Computed values

cubic Ti$_{3}$Ge (space group #221) | r2SCAN meta-GGA | shear modulus of elasticity 58 GPa | Young's modulus (Y) 153 GPa
cubic ordered Ta$_{3}$Sn$_{0.5}$Ge$_{0.5}$ (space group #200), treated as non-magnetic | r2SCAN meta-GGA | shear modulus of elasticity 53 GPa | Young's modulus (Y) 146 GPa